DFT results

SevenNet-l3i5 (machine-learned potential) gives Ba4Co2P3Cl3 [C2/m] a volume of the unit cell of 688.7 Å³, a number of atoms in the cell of 24 and a volume per atom of 28.70 Å³.
PBEsol predicts that InGa6As5Bi2 [Imm2] has a volume of the conventional unit cell of 724.3 Å³ and a number of atoms in the cell of 28.
HSE06 gives Na2TiTeO6 [R3] a unit cell volume (hexagonal axes) of 373.2 Å³ and a number of formula units Z of 3.
r²SCAN+rVV10 predicts that La2TeBr2 [R-3m] has a unit cell volume (hexagonal axes, 15 atoms) of 512.7 Å³.
SCAN+rVV10 gives AuPbSb [F-43m] a cell volume (Z = 4) of 317.1 Å³.
RPBE predicts that wurtzite GaAs has a cell volume of 100.2 Å³, a number of formula units Z of 2 and a volume per atom of 25.04 Å³.
PBEsol predicts that Pd4GeSi [P-6m2] has a cell volume V of 85.42 Å³ and a number of formula units Z of 1.
r2SCAN predicts that intermetallic AgSn [R-3m] has a cell volume V (hexagonal axes) of 130.9 Å³ and a number of atoms in the cell of 6.
PBEsol predicts that Hg2Zn3S4Se [Imm2] has a unit cell volume of 441.7 Å³ and a number of formula units Z of 2.
rVV10 predicts that SnCuO2 (tin copper oxide) [P4mm] has a cell volume V of 64.62 Å³ and a number of formula units Z of 1.
MACE-MPA-0 (machine-learned potential) predicts that TaNb3P4 (tantalum niobium phosphide) [C2] has a volume of the conventional unit cell (16 atoms) of 248.2 Å³ and a volume per atom of 15.51 Å³.
r2SCAN gives Mg4HgSeTe4 [I-4] a unit cell volume (20 atoms) of 648.7 Å³.